| Formula | Space group | Case | Method | Remark | Result |
|---|---|---|---|---|---|
| Ca₂SiB₂O₇ | P4̄2₁m, no. 113 | beryllium-for-boron substitution (BeB) | r2SCAN with HSE06 band edges | further charges may be stable | PL band width W(300 K) for electron capture by the 0 state 0.76 eV |
| HgGa₄P₄Se | R3m, no. 160 | positive charge carriers (holes) | HSE06 with spin–orbit coupling | - | thermoelectric power (TEP) at 900 K with doping of 1e+18 per cubic centimetre 592 uV/K; thermoelectric power (TEP) at 900 K with doping of 1e+19 per cubic centimetre 396 uV/K; thermoelectric power (TEP) at 900 K with doping of 1e+20 per cubic centimetre 213 uV/K; thermoelectric power (TEP) at 900 K with doping of 1e+21 per cubic centimetre 87 uV/K |
| CaMg6Zr | P4/mmm | - | r²SCAN | - | ρλ product along the least favorable axis 36.5 ×10⁻¹⁶ Ω m² |
| RbLi₂BrCl₂ | Immm, no. 71 | -0.8% strain applied along the [010] axis | N12-SX | doubtful | hole effective mass (harmonic mean over directions) 1.520 m0 |